Computed values

r2SCAN predicts that CrB-type YGe [Cmcm] has a unit-cell volume (8 atoms) of 181.8 Å³ and a volume per atom of 22.73 Å³.
PBE+U predicts that CuMnHf2F11 [C2/m] has a cell volume V (30 atoms) of 443.4 Å³.
MACE-MPA-0 (machine-learned potential) gives Mg4Ni3Cu [C2/m] a unit cell volume (Z = 2) of 233.0 Å³.
PBE predicts that Tl3CoCl5 [I4/mcm] has a unit cell volume of 1081 Å³ and a number of formula units Z of 4.
r2SCAN gives antimony dioxide (SbO2) [P42/mnm] a cell volume V (6 atoms) of 81.30 Å³.
LDA gives SnSiO4 [I41md] a conventional cell volume of 235.5 Å³, a number of formula units Z of 4 and a volume per atom of 9.814 Å³.
PBEsol gives K3Cu3As2 [R-3m] a unit-cell volume (hexagonal axes) of 568.7 Å³ and a number of formula units Z of 3.
r²SCAN+rVV10 gives Pd3PtInAl [Pmn21] a unit cell volume of 184.4 Å³, a number of formula units Z of 2 and a volume per atom of 15.37 Å³.
r²SCAN+rVV10 predicts that cubic rubidium calcium trifluoride has a volume of the unit cell of 86.70 Å³, a number of formula units Z of 1 and a volume per atom of 17.34 Å³.
PBEsol gives HfNb2Al [P4/mmm] a volume of the conventional unit cell of 71.51 Å³, a number of formula units Z of 1 and a volume per atom of 17.88 Å³.
r²SCAN+rVV10 gives Ca2Zn6Al [P-3m1] a unit-cell volume (Z = 1) of 163.9 Å³.
HSEsol gives Rb2SI4 [I4/mmm] a conventional cell volume (Z = 2) of 624.7 Å³.
r2SCAN gives Na2Hg2AsP [P-4m2] a volume of the conventional unit cell (6 atoms) of 136.1 Å³.
r2SCAN predicts that scheelite-type strontium molybdate(VI) [I41/a] has a cell volume V of 350.9 Å³ and a number of formula units Z of 4.
vdW-DF2 gives PtNi3SiGe3 [Pm] a unit-cell volume of 128.9 Å³, a number of formula units Z of 1 and a volume per atom of 16.11 Å³.
GFN1-xTB (tight binding) gives Co3PdSi4 [R3] a volume of the conventional unit cell (hexagonal axes) of 295.0 Å³ and a number of formula units Z of 3.
r2SCAN gives Sr11CaGdBi11Cu12S36 [Pm] a unit cell volume (Z = 1) of 1626 Å³ and a volume per atom of 22.58 Å³.
PBEsol gives Mn2Ti3GaS8 [R-3m] (remark: not the ground state) a unit cell volume (hexagonal axes, Z = 3) of 762.8 Å³.
PBEsol predicts that VS [Pnma] has a unit cell volume (8 atoms) of 103.9 Å³.
PBEsol predicts that LaAgSeSO8 [P3m1] has a unit cell volume of 186.0 Å³ and a number of formula units Z of 1.
PBEsol predicts that Ta2Nb3N5 [Immm] has a unit cell volume of 210.6 Å³ and a number of formula units Z of 2.
MACE-MPA-0 (machine-learned potential) gives Ga2Al2B3P7 [R3m] a cell volume (hexagonal axes, 42 atoms) of 697.2 Å³.
r²SCAN+rVV10 predicts that C12H24Br2N6S3Zn [R3] has a cell volume V (hexagonal axes, Z = 3) of 1548 Å³.
CHGNet 0.3.0+D3(BJ) (machine-learned potential) gives Mg3Zn5O8 [Imm2] a conventional cell volume (32 atoms) of 401.3 Å³.